Calculated properties

We ran r2SCAN+rVV10 on the (001) surface of (SF3)(BF4) in I222 and found that its surface energy is 0.08 J/m2.

We ran r2SCAN+rVV10 on the C10H18O4Sn2 (01-1) surface in No. 2 (top layer H, then 2 H (out of 3 H), C, a half-occupied layer of H, Sn, HC, H (out of 3 H), C, H, 2 H and H) and found that its surface energy is 0.23 J/m2.

When the Ga3Fe2Mn4 (001) surface in No. 139 is calculated with DFT-r2SCAN, the surface energy is 1.50 J/m2.

When the (201) surface of Sc3S4 in C2/m is calculated with DFT-r2SCAN, the surface energy is 0.59 J/m2.